## Pm-3m Ba3SnO(100) on P6/mmm ZrB2(11-20), fit 2
r²SCAN+rVV10 results
work of separation W_sep: 2.17 J m-2
shortest distance across the interface: 2.18 Å
contact potential difference Φ(Ba3SnO) − Φ(ZrB2): -1.51 eV

## Sr-La-Ga compound SrLaGa3 [Cmcm]
DFT-r2SCAN results
free-carrier plasma energy without interband screening: 2.68 eV
lowest principal unscreened plasma frequency: 1.20 eV
lowest plasmon energy ħω_pl: 12.25 eV
solar absorptance αs (opaque): 51 %
visible transmittance T_vis at a film thickness of 10 nm: 28 %
bandwidth of hyperbolic dispersion: 0.00 eV

## B6NP5 [Pmm2], +3% biaxial strain in the (001) plane, other dimensions held
DFT-HSE06 results
calculated energy band gap: 1.67 eV

## Ga-Al compound Ga5Al6 [C2/m]
DFT-r2SCAN results
free-carrier plasma energy without interband screening: 9.19 eV
lowest principal unscreened plasma frequency: 8.34 eV
lowest plasmon energy ħω_pl: 14.57 eV
Q_LSP (−ε′/ε″) at 633 nm: 2.3
solar absorptance αs (opaque): 10 %
visible transmittance T_vis at a film thickness of 10 nm: 8 %

## BiCu3Se4 (bismuth copper selenide) [Pmn2_1]
DFT-r2SCAN results
bismuth electric field gradient (Vzz): 0.84 ×10²¹ V/m²
electric field gradient asymmetry η at the bismuth nucleus: 0.38
Bi quadrupolar coupling constant CQ (absolute value): 8.61 MHz
highest-frequency Bi NQR line: 1.42 MHz

## LaCeSi (lanthanum cerium silicide) [I4/mmm]
DFT-r2SCAN results
electron occupation of the 4f subshell per cerium atom: 1.1
DOS-weighted average of E − EF over occupied Ce 4f states: -0.51 eV
electron occupation of the 3p subshell per silicon atom: 2.9
DOS-weighted average of E − EF over occupied Si 3p states: -1.62 eV

## Pr7Hf3H3Se15 [P63/m]
DFT-r2SCAN results
formation energy from the elements: -1.72 eV atom⁻¹

## RbUO3 [Pm-3m]
r²SCAN+U results
net magnetization: 0.00 Bohr magnetons per atom

## BaSrInNbO6 [F-43m], p-type conduction
r²SCAN + spin-orbit coupling results
thermoelectric power at 600 K and a carrier density of 1e+18 cm⁻³: 818 uV/K
thermoelectric power at 600 K and a carrier density of 1e+19 cm⁻³: 620 uV/K
thermoelectric power at 600 K and a carrier density of 1e+20 cm⁻³: 422 uV/K
thermoelectric power at 600 K and a carrier density of 1e+21 cm⁻³: 227 uV/K

## Ac2MnNpO8 (actinium manganese neptunium oxide) [P-1]
DFT-r2SCAN results
formation energy from the elements: -2.97 eV atom⁻¹

## Tm2Mo3Si4 (thulium molybdenum silicide) [P2_1/c], (001)-oriented surface, Mo-terminated, with Tm beneath and, on the other side, Tm-terminated, with 2 Si beneath
DFT-r2SCAN results
surface energy γ̄ (mean of top and bottom surfaces): 2.30 J m-2
mean direction-averaged surface stress (tensile positive): 2.2 N/m

## CaMg14FeO16 (calcium magnesium iron oxide) [Pmmm]
r²SCAN+U results
volume per atom: 9.7 Å³ per atom

## BaCe(PO4)2 [C2/c]
DFT-r2SCAN results
electron occupation of the 3p subshell per phosphorus atom: 1.0
VBM-referenced center of mass of the occupied P 3p partial DOS: -4.71 eV
electron occupation of the 2p subshell per oxygen atom: 4.9
VBM-referenced center of mass of the occupied O 2p partial DOS: -2.36 eV

## BiFeO3 (bismuth ferrite) [R3m], O(1s) photoemission peak
r²SCAN+U results
EB referred to the valence-band maximum (VBM): 527.86 eV

## BaCaGaGe (barium calcium gallium germanide) [Amm2]
DFT-r2SCAN results
real part of the relative permittivity at 633 nm: 5.7
absorptive part ε2 of the complex permittivity for 633 nm light: 18

## C7H8O3 [P21/c]
r²SCAN+rVV10 results
volume per atom: 8.3 Å³ per atom

## Nb2FeRuSb2 (niobium iron ruthenium antimonide) [Pm]
DFT-r2SCAN results
me*: 0.34 m_0

## Zr3NiIr2ZnGa2 [Amm2]
DFT-r2SCAN results
ρ × λ (worst axis): 37.8 ×10⁻¹⁶ Ω m²

## Sr5P2O2 [Pnma]
DFT-r2SCAN results
volume per atom: 24.8 Å³ per atom

## ZnVF6 (zinc vanadium fluoride) [C2/m]
r²SCAN+U results
V quadrupolar coupling constant CQ (absolute value): 13.8 MHz
highest-frequency V NQR line: 2.95 MHz

## Sc2S2.65Se0.35 [Fddd], random alloy
DFT-HSE06 results
calculated band-gap energy (incl. SOC): 1.84 eV
calculated Eg (direct): 1.92 eV
calculated band gap bowing parameter: 0.39 eV
optical bowing coefficient including spin–orbit interaction: 0.47 eV

## Cs4U3PuS8 (cesium uranium plutonium sulfide) [R-3m]
r²SCAN+rVV10 results
electronic DOS at the Fermi energy: 0.18 per eV per atom

## Mg2Ti3O8 (magnesium titanium oxide) [Pmn2_1], gap: HSE06, wavelength: 589, thickness: 500
r²SCAN with independent particles and HSE06's gap, at 589 nm results
refractive index n at 589 nm (below the direct band gap): 2.14
optical birefringence at λ = 589 nm (provided ħω is below the direct bandgap): 0.212

## Co-Au-In-Sn compound CoAu3In3Sn [Pmm2], spins ferromagnetic
DFT-PBEsol results
formation energy from the elements: -0.10 eV atom⁻¹